Calculated properties

Q: What does r2SCAN give for MnAu5 in Amm2 (remark: not the ground state)?
A: The heat of formation is -0.1 eV atom⁻¹.

Q: What does r²SCAN+U give for LaNiO2 in P4/mmm?
A: The G-modulus is 72.0 GPa, the elastic modulus is 187 GPa, the lateral contraction ratio ν is 0.30, the mass density is 7.19 g/cm3, the hydrostatic bulk modulus is 153 GPa and the universal elastic anisotropy (A_U) is 1.0.

Task: estimate the HSE06 + SOC result for valence-band holes in K₂P₂S₆ in Immm, No. 71.
Answer: S at carrier concentration 1e+18 cm⁻³ and T = 300 K 620 μV K⁻¹, S at carrier concentration 1e+19 cm⁻³ and T = 300 K 422 μV K⁻¹, S at carrier concentration 1e+20 cm⁻³ and T = 300 K 225 μV K⁻¹ and S at carrier concentration 1e+21 cm⁻³ and T = 300 K 51 μV K⁻¹

Q: What does r2SCAN give for Li₂BaSe₂ in I4/mmm, No. 139?
A: The theoretical band gap is 2.1 eV.

Task: estimate the r2SCAN result for AgScP₂O₇ in C2, No. 5.
Answer: elastic tensor component C44 69.3 GPa, elastic tensor component C55 75.7 GPa, elastic tensor component C66 29.7 GPa, elastic tensor component C15 -18.9 GPa, elastic tensor component C25 28.9 GPa and elastic tensor component C35 16.2 GPa

Task: estimate the r2SCAN result for KGaPH in P3m1, No. 156.
Answer: hydrostatic bulk modulus 36.3 GPa

Task: estimate the HSE06 result for CsRb₂MnO₄ in I4̄2m, No. 121 (at 1.5 GPa).
Answer: relative volume change -4.247 %

Task: estimate the r²SCAN+U result for NaZnCo₂F₈ in Cmmm, No. 65.
Answer: m_e*[001] 15 m₀ and electron mass parallel to the a-axis 16 m₀

Task: estimate the r²SCAN+U result for Sr2ZnTeO6 in I4/m.
Answer: net spin moment 0.0 μB/atom

Q: What does r²SCAN+D4 give for TaMoTe₄ in Pmma, No. 51?
A: The theoretical band gap is 0.0 eV.

Q: What does r2SCAN give for Cs₂RbBiF₆ in Fm3̄m, No. 225 (remark: has imaginary modes)?
A: The high-frequency dielectric constant ε_∞ is 2.26, the refr. index is 1.50, the double refraction is 0.000, the sub-bandgap reflectance is 0.041, the electronic polarizability is 16.7 Å³ per formula unit and the ω_LO,max is 396 1/cm.

Q: What does HSE06 give for Pt₂Cu₇ in Immm, No. 71?
A: The heat of formation is -0.1 eV atom⁻¹.